Gd3Mg3Hg2Zn (space group P-62m) by r2SCAN => states at the Fermi level 0.53 per eV per atom
La6Sb3AsSe2 (space group C2/m) by r2SCAN+rVV10 => states at the Fermi level 0.35 per eV per atom
LaY2PdPt2Sn3 (space group Amm2) by r2SCAN => states at the Fermi level 0.31 per eV per atom
YPt2Zn (space group Pnma) by r2SCAN => states at the Fermi level 0.46 per eV per atom